Simulation summary

| crystal | space group | method | real part of the relative permittivity at 633 nm | Im(ε) at 633 nm |
|---|---|---|---|---|
| Pt6Cu5Sn | Immm | r2SCAN meta-GGA | -3.2 | 18 |
| CaNi₄Ge₂ | No. 136 | r2SCAN meta-GGA | -7.7 | 17 |